Computed values

r²SCAN predicts that Ca2MgPt4Si3 in P-4m2 has a calcium 3d density of states at the Fermi energy per eV per calcium atom of 0.40, a platinum 5d density of states at the Fermi energy per eV per platinum atom of 0.36 and a silicon 3p density of states at the Fermi energy per eV per silicon atom of 0.58.
r²SCAN+rVV10 gives LaY2Sb2 in P4/mbm a cell volume per atom of 29.3 Å3/atom.
r²SCAN+U+rVV10 gives AgWCl6 in P-1 a site-resolved magnetic moment (W) of 0.66 μ_B.
r²SCAN predicts that n = 3 Ruddlesden–Popper Sr₄Ti₃O₁₀ has a hull distance of 0.0 meV atom⁻¹, an atomization energy per atom of 6.33 eV/atom and a crystal density of 5.06 g/cc.
r²SCAN+rVV10 predicts that half-Heusler LuPtBi has an E_f of -1.09 eV/atom.
r²SCAN+SOC gives Hf3CrAl3Ge2 in P-62m a local orbital moment on Cr for spin quantisation along the c axis of -0.040 μ_B.
r²SCAN gives orthorhombic TaRuIrPt in Pmmm a calculated band gap including spin-orbit coupling of 0.00 eV.
r²SCAN with HSE06 band edges gives the point defect Li_{Sr} in monoclinic SrMgB₂O₅ in P2₁/c (remark: further charges may be stable) an acceptor ionization energy (0/-) of 1.95 eV and a (0/-) acceptor level below the conduction band of 4.68 eV.
r²SCAN+rVV10 predicts that CuSbSe3 in Cmc21 has a Se 4p-band center vs. E_F (occupied states) of -2.96 eV.
r²SCAN gives monoclinic Mg₃Zn₂As₄ in C2/m an electronic density of states at the Fermi level N(E_F) of 0.16 per eV per atom.
r²SCAN+rVV10 with HSE06 band edges predicts that monolayer WSe₂ supported on Ru(112̄0) (remark: this method failed a lab check: a barrier's change between two contacts, against spectra) has an electron Schottky barrier of 0.873 eV and a hole Schottky barrier of 0.877 eV.
r²SCAN predicts that monoclinic Ca₃MgZn₃ in C2/m has a reflectivity at 450 nm of 70 %, a reflectivity at 550 nm of 76 %, a reflectivity at 633 nm of 78 % and a reflectivity at 650 nm of 78 %.
r²SCAN with HSE06 band edges gives S on N's site in YSc2N3 in P-3m1 (site 1b at 0 0 0.5, in the growth that favours it most) a formation energy in the +1 charge state with the Fermi level at the valence band maximum of 0.06 eV and a formation energy in the 0 charge state with the Fermi level at the valence band maximum of 0.97 eV.
HSE06+SOC gives holes in BaIn2 in Imma a Seebeck coefficient α for a doping density of 1e+18/cm³ at 900 K of 4 uV/K, a Seebeck coefficient α for a doping density of 1e+19/cm³ at 900 K of 4 uV/K, a Seebeck coefficient α for a doping density of 1e+20/cm³ at 900 K of 5 uV/K and a Seebeck coefficient α for a doping density of 1e+21/cm³ at 900 K of 19 uV/K.
HSE12 gives tetragonal Sc₂PN in P4/mmm (at p = 4.5 GPa) a calculated band gap of 0.00 eV.
GGA-PBEsol predicts that cubic Na₃OI in Pm3̄m (remark: without LO-TO splitting) has a highest-frequency Γ mode without LO–TO splitting of 313 cm-1.